Co5Ni4Ir (space group P1)
functional: r2SCAN
calculated E_gap: 0.00 eV

C5H5N2NaO4 (space group P-1, #2)
functional: HSE06
calculated E_gap: 2.58 eV

zinc-blende AlP (space group F-43m, #216)
functional: r²SCAN+rVV10
calculated E_gap: 1.87 eV
measured: band gap = 2.5 eV (300 K)

CsBa2Zn2F9 (space group R3m, #160)
functional: HSE06
calculated E_gap: 7.43 eV